Calculations on orthorhombic K$_4$BiPO$_5$ (Amm2, #38) with PBEsol+D3 yield a unit-cell volume (Z = 2) of 459.9 Å³ and a volume per atom of 20.91 Å³. With MACE-MPA-0 (machine-learned potential), we obtain for In2Ga2N3As (Pmm2) a volume of the conventional unit cell of 130.3 Å³, a number of formula units Z of 1 and a volume per atom of 16.28 Å³.